r2SCAN meta-GGA gives PtBa2O4 (space group I4_1/acd) a volume of the unit cell of 879.2 Å³, a number of atoms in the cell of 56 and a volume per atom of 15.70 Å³.

r²SCAN+U gives Mn2Cd3O5 (space group R-3m) a volume of the unit cell (hexagonal axes) of 366.0 Å³ and a number of formula units Z of 3.

r2SCAN meta-GGA gives Ti3Cu2TeP6O24 (space group R3) a volume of the unit cell (hexagonal axes) of 1374 Å³ and a number of atoms in the cell of 108.

PET-OMAD-S (machine-learned potential) gives Sn7Si (space group P3m1) a volume of the unit cell of 261.7 Å³ and a number of formula units Z of 1.

PET-OMAD-S (machine-learned potential) predicts that TiSi3C4 (space group P3m1) has a volume of the unit cell of 87.92 Å³ and a number of formula units Z of 1.

PET-MAD-S 1.6 (machine-learned potential) predicts that Al6Ga4TiHf (space group I-42m) has a volume of the unit cell of 410.8 Å³ and a number of atoms in the cell of 24.

r2SCAN meta-GGA gives Hg2SO4 (space group P2/c) a volume of the unit cell of 237.0 Å³, a number of formula units Z of 2 and a volume per atom of 16.93 Å³.

r2SCAN meta-GGA gives YCeS2F2 (space group P4mm) a volume of the unit cell (Z = 1) of 104.2 Å³ and a volume per atom of 17.37 Å³.